Formula  Space group  System  Functional  Density of states within about 0.2 eV of the Fermi level [states/eV per atom]
BaAuAgSnGe  C2  -  PBEsol  0.356
SbGaSeTe<sub>2</sub>  R3m  at 1 GPa  LDA  0.219
CdCuOS  P4/nmm  -0.75% biaxial strain in the (100) plane  TM  0.253
Zr<sub>4</sub>N<sub>3</sub>O  Cmmm  -  LDA  0.355